First-principles data

With r2SCAN, we obtain for cubic Ba2PdHfO6 [Fm-3m, No. 225] a Frohlich mass (hole) of 3.6 m_e and a Frohlich mass (electron) of 0.67 m_e.
With r2SCAN, we obtain for wollastonite (calcium metasilicate) [P-1, No. 2] a Frohlich mass (hole) of 9.3 m_e and a Frohlich mass (electron) of 0.50 m_e.
Calculations on wurtzite BP [P63mc] with r2SCAN yield a Frohlich mass (hole) of 0.39 m_e and a Frohlich mass (electron) of 0.35 m_e.
With r2SCAN, we obtain for orthorhombic ordered Mg0.5Zn0.5O [Pmc21, No. 26] a Frohlich mass (hole) of 3.9 m_e and a Frohlich mass (electron) of 0.31 m_e.
With r2SCAN, we obtain for monoclinic BaPd2S4 [P21/m, No. 11] a Frohlich mass (hole) of 1.6 m_e and a Frohlich mass (electron) of 1.0 m_e.